DFT results

1. rock-salt RbH [Fm-3m], holes: r2SCAN + SOC Seebeck coefficient at 600 K (doping 1e+18 per cm³) 738 μV/K, Seebeck coefficient at 600 K (doping 1e+19 per cm³) 540 μV/K, Seebeck coefficient at 600 K (doping 1e+20 per cm³) 344 μV/K, Seebeck coefficient at 600 K (doping 1e+21 per cm³) 164 μV/K
2. Ca2RhTaO6 [P21/c, No. 14], electron transport: HSE06 + SOC Seebeck coefficient at 600 K (doping 1e+18 per cm³) -700 μV/K, Seebeck coefficient at 600 K (doping 1e+19 per cm³) -502 μV/K, Seebeck coefficient at 600 K (doping 1e+20 per cm³) -308 μV/K, Seebeck coefficient at 600 K (doping 1e+21 per cm³) -124 μV/K
3. CaAgBiF6 [P42nm, No. 102], electron transport: r2SCAN + SOC (remark: The electrons are so heavy that they may hop rather than move in bands, which the calculation assumes) Seebeck coefficient at 600 K (doping 1e+18 per cm³) -798 μV/K, Seebeck coefficient at 600 K (doping 1e+19 per cm³) -599 μV/K, Seebeck coefficient at 600 K (doping 1e+20 per cm³) -401 μV/K, Seebeck coefficient at 600 K (doping 1e+21 per cm³) -199 μV/K
4. ordered CaGe0.5Si0.5N2 [I-4, No. 82], holes: HSE06 + SOC Seebeck coefficient at 600 K (doping 1e+18 per cm³) 794 μV/K, Seebeck coefficient at 600 K (doping 1e+19 per cm³) 596 μV/K, Seebeck coefficient at 600 K (doping 1e+20 per cm³) 399 μV/K, Seebeck coefficient at 600 K (doping 1e+21 per cm³) 214 μV/K